DFT results

formula; symmetry; functional; result
Ag4Al7; C2/m; DFT-r2SCAN; "states at the Fermi level per eV per atom of its element (Ag 4d) 0.056; states at the Fermi level per eV per atom of its element (Al 3p) 0.26"
Sb₅SeY₆; C2/m; r2SCAN+rVV10; "states at the Fermi level per eV per atom of its element (Y 4d) 0.30; states at the Fermi level per eV per atom of its element (Sb 5s) 0.001; states at the Fermi level per eV per atom of its element (Sb 5p) 0.061; states at the Fermi level per eV per atom of its element (Se 4p) 0.035"
Au₂Ge₃; P6₃/mmc; DFT-r2SCAN; "states at the Fermi level per eV per atom of its element (Au 5d) 0.12; states at the Fermi level per eV per atom of its element (Ge 4s) 0.088; states at the Fermi level per eV per atom of its element (Ge 4p) 0.38"
DyOsB4; Pbam; DFT-r2SCAN; "states at the Fermi level per eV per atom of its element (Dy 5d) 0.14; states at the Fermi level per eV per atom of its element (Os 5d) 0.35; states at the Fermi level per eV per atom of its element (B 2p) 0.071"
LaAg4Zn8; I4/mmm; DFT-r2SCAN; "states at the Fermi level per eV per atom of its element (La 5d) 1.81; states at the Fermi level per eV per atom of its element (La 4f) 0.12; states at the Fermi level per eV per atom of its element (Ag 4d) 0.068; states at the Fermi level per eV per atom of its element (Zn 3d) 0.008"
Sc8P4S3; C2/m; DFT-r2SCAN; "states at the Fermi level per eV per atom of its element (Sc 3d) 0.69; states at the Fermi level per eV per atom of its element (P 3p) 0.069; states at the Fermi level per eV per atom of its element (S 3p) 0.061"
Ag₃AlSr₃; C2/m; DFT-r2SCAN; "states at the Fermi level per eV per atom of its element (Sr 4d) 0.68; states at the Fermi level per eV per atom of its element (Ag 4d) 0.040; states at the Fermi level per eV per atom of its element (Al 3p) 0.97"
antiperovskite CNi₃Zn; -; DFT-r2SCAN; "states at the Fermi level per eV per atom of its element (Ni 3d) 1.09; states at the Fermi level per eV per atom of its element (Zn 3d) 0.004; states at the Fermi level per eV per atom of its element (C 2p) 0.61"
Mn₄P₄Ti₃; Immm; DFT-r2SCAN; "states at the Fermi level per eV per atom of its element (Ti 3d) 0.87; states at the Fermi level per eV per atom of its element (Mn 3d) 0.70; states at the Fermi level per eV per atom of its element (P 3p) 0.094"
HfMo3; Immm; DFT-r2SCAN; "states at the Fermi level per eV per atom of its element (Hf 5d) 0.52; states at the Fermi level per eV per atom of its element (Mo 4d) 0.47"
Mg₂Si₂Sr; P2₁/m; DFT-r2SCAN; "states at the Fermi level per eV per atom of its element (Sr 4d) 0.14; states at the Fermi level per eV per atom of its element (Si 3p) 0.25"
CoFeO₆Sr₂; Cmmm; r2SCAN+U; "states at the Fermi level per eV per atom of its element (Sr 4d) 0.004; states at the Fermi level per eV per atom of its element (Co 3d) 0.12; states at the Fermi level per eV per atom of its element (Fe 3d) 0.11; states at the Fermi level per eV per atom of its element (O 2p) 0.21"
B₂Ru₅Ta₂Zn; P4/mbm; DFT-r2SCAN; "states at the Fermi level per eV per atom of its element (Ta 5d) 0.48; states at the Fermi level per eV per atom of its element (Ru 4d) 0.60; states at the Fermi level per eV per atom of its element (Zn 3d) 0.049; states at the Fermi level per eV per atom of its element (B 2p) 0.078"
TiAuZn4; P6/mmm; DFT-r2SCAN; "states at the Fermi level per eV per atom of its element (Ti 3d) 1.62; states at the Fermi level per eV per atom of its element (Au 5d) 0.11; states at the Fermi level per eV per atom of its element (Zn 3d) 0.009"
Ag₂Mo₃OSe₆; P6̄2m; DFT-r2SCAN; "states at the Fermi level per eV per atom of its element (Ag 4d) 0.004; states at the Fermi level per eV per atom of its element (Mo 4d) 0.15; states at the Fermi level per eV per atom of its element (O 2p) 0.079; states at the Fermi level per eV per atom of its element (Se 4p) 0.052"
Eu₂H₆Ni; I4/mmm; DFT-r2SCAN; "states at the Fermi level per eV per atom of its element (Eu 5d) 0.14; states at the Fermi level per eV per atom of its element (Eu 4f) 2.13; states at the Fermi level per eV per atom of its element (Ni 3d) 0.27; states at the Fermi level per eV per atom of its element (H 1s) 0.029"
Zr3Zn2Al; P4/mmm; DFT-r2SCAN; "states at the Fermi level per eV per atom of its element (Zr 4d) 1.07; states at the Fermi level per eV per atom of its element (Zn 3d) 0.012; states at the Fermi level per eV per atom of its element (Al 3p) 0.16"
Cr₃IrV₄; P4/mmm; DFT-r2SCAN; "states at the Fermi level per eV per atom of its element (V 3d) 0.37; states at the Fermi level per eV per atom of its element (Cr 3d) 0.18; states at the Fermi level per eV per atom of its element (Ir 5d) 0.11"
AgAuInSc; F4̄3m; DFT-r2SCAN; "states at the Fermi level per eV per atom of its element (Sc 3d) 0.82; states at the Fermi level per eV per atom of its element (Ag 4d) 0.050; states at the Fermi level per eV per atom of its element (Au 5d) 0.072; states at the Fermi level per eV per atom of its element (In 5s) 0.025; states at the Fermi level per eV per atom of its element (In 5p) 0.32"
Ba₂GePtRh; P4/nmm; DFT-r2SCAN; "states at the Fermi level per eV per atom of its element (Ba 5d) 0.42; states at the Fermi level per eV per atom of its element (Rh 4d) 0.35; states at the Fermi level per eV per atom of its element (Pt 5d) 0.043; states at the Fermi level per eV per atom of its element (Ge 4s) 0.010; states at the Fermi level per eV per atom of its element (Ge 4p) 0.25"
GaLa₅Ru₂; I4/mcm; DFT-r2SCAN; "states at the Fermi level per eV per atom of its element (La 5d) 1.05; states at the Fermi level per eV per atom of its element (La 4f) 0.12; states at the Fermi level per eV per atom of its element (Ru 4d) 0.36; states at the Fermi level per eV per atom of its element (Ga 4s) 0.023; states at the Fermi level per eV per atom of its element (Ga 4p) 0.72"
CrNb₂Te₆; C2/m; r2SCAN+rVV10; "states at the Fermi level per eV per atom of its element (Cr 3d) 0.25; states at the Fermi level per eV per atom of its element (Nb 4d) 0.82; states at the Fermi level per eV per atom of its element (Te 5s) 0.010; states at the Fermi level per eV per atom of its element (Te 5p) 0.32"
rhombohedral graphite (C); R-3m; r2SCAN+rVV10; states at the Fermi level per eV per atom of its element (C 2p) 0.002
BIrRh₂Zr; P4/mmm; DFT-r2SCAN; "states at the Fermi level per eV per atom of its element (Zr 4d) 0.002; states at the Fermi level per eV per atom of its element (Rh 4d) 0.040; states at the Fermi level per eV per atom of its element (Ir 5d) 0.061; states at the Fermi level per eV per atom of its element (B 2p) 0.004"
CoNbPt₂; Pmmn; DFT-r2SCAN; "states at the Fermi level per eV per atom of its element (Nb 4d) 0.49; states at the Fermi level per eV per atom of its element (Co 3d) 0.56; states at the Fermi level per eV per atom of its element (Pt 5d) 0.20"
LaIr2GeAs; P4/nmm; DFT-r2SCAN; "states at the Fermi level per eV per atom of its element (La 5d) 0.49; states at the Fermi level per eV per atom of its element (La 4f) 0.058; states at the Fermi level per eV per atom of its element (Ir 5d) 0.28; states at the Fermi level per eV per atom of its element (Ge 4s) 0.021; states at the Fermi level per eV per atom of its element (Ge 4p) 0.22; states at the Fermi level per eV per atom of its element (As 4s) 0.065"
LaYAgAu; F-43m; DFT-r2SCAN; "states at the Fermi level per eV per atom of its element (La 5d) 0.84; states at the Fermi level per eV per atom of its element (La 4f) 0.10; states at the Fermi level per eV per atom of its element (Y 4d) 0.77; states at the Fermi level per eV per atom of its element (Ag 4d) 0.052; states at the Fermi level per eV per atom of its element (Au 5d) 0.089"
SnTiZn₂; P4/mmm; DFT-r2SCAN; "states at the Fermi level per eV per atom of its element (Ti 3d) 0.86; states at the Fermi level per eV per atom of its element (Zn 3d) 0.008; states at the Fermi level per eV per atom of its element (Sn 5s) 0.003; states at the Fermi level per eV per atom of its element (Sn 5p) 0.13"
Au₂SnZr; I4/mmm; DFT-r2SCAN; "states at the Fermi level per eV per atom of its element (Au 5d) 0.082; states at the Fermi level per eV per atom of its element (Zr 4d) 0.86; states at the Fermi level per eV per atom of its element (Sn 5s) 0.055; states at the Fermi level per eV per atom of its element (Sn 5p) 0.20"
CaLa₅Te₆; C2/m; r2SCAN+rVV10; "states at the Fermi level per eV per atom of its element (Ca 3d) 0.23; states at the Fermi level per eV per atom of its element (La 5d) 0.90; states at the Fermi level per eV per atom of its element (La 4f) 0.20; states at the Fermi level per eV per atom of its element (Te 5s) 0.003; states at the Fermi level per eV per atom of its element (Te 5p) 0.061"
Y8Zn; I4/mmm; DFT-r2SCAN; "states at the Fermi level per eV per atom of its element (Y 4d) 1.03; states at the Fermi level per eV per atom of its element (Zn 3d) 0.008"
Pd₁₄ScZr; P4/mmm; DFT-r2SCAN; "states at the Fermi level per eV per atom of its element (Sc 3d) 0.27; states at the Fermi level per eV per atom of its element (Zr 4d) 0.35; states at the Fermi level per eV per atom of its element (Pd 4d) 0.80"